Calculated properties

Compound	Symmetry	Functional	Result
Cu8P	I4/mmm	PET-MAD-S 1.6 (machine-learned potential)	unit-cell volume 208.8 Å³; number of formula units Z 2
TiSnSi2O8	P3	MACE-MPA-0 (machine-learned potential)	unit-cell volume 233.6 Å³; number of atoms in the cell 12; volume per atom 19.47 Å³
CaICl3	Cm	r2SCAN+rVV10	unit-cell volume (10 atoms) 308.1 Å³
Ce2Ni21B6	Fm-3m	DFT-r2SCAN	unit-cell volume (Z = 4) 1190 Å³
Mo	Im-3m	r2SCAN+D3	unit-cell volume (2 atoms) 30.88 Å³
YAu3Zn2	Cmmm	DFT-r2SCAN	unit-cell volume (12 atoms) 223.0 Å³
MgZn3Te4	Pmm2	DFT-PBEsol	unit-cell volume (8 atoms) 233.7 Å³
ScGdCuO4	Cmcm	DFT-PBEsol	unit-cell volume (28 atoms) 325.1 Å³
InGa2P3	Imm2	r2SCAN+rVV10	unit-cell volume 261.1 Å³; number of atoms in the cell 12; volume per atom 21.76 Å³
C13H6F4O4Te	P212121	HSE06+D3(BJ)	unit-cell volume 1303 Å³; number of formula units Z 4; volume per atom 11.63 Å³
Sb2STe2	C2/m	PBE+D3(BJ)	unit-cell volume 565.8 Å³; number of formula units Z 4
ZrPdCuTl	F-43m	DFT-PBEsol	unit-cell volume 273.0 Å³; number of atoms in the cell 16
CsGaSi2S6	P1	DFT-PBE	unit-cell volume (10 atoms) 256.2 Å³
Cu2(SeO2)(SeO4)2	P1	r2SCAN+U+rVV10	unit-cell volume 207.0 Å³; number of atoms in the cell 15
paramelaconite (Cu4O3)	-	optB86b-vdW	unit-cell volume (28 atoms) 337.7 Å³
TiNb7	P4/mmm	DFT-r2SCAN	unit-cell volume 143.2 Å³; number of atoms in the cell 8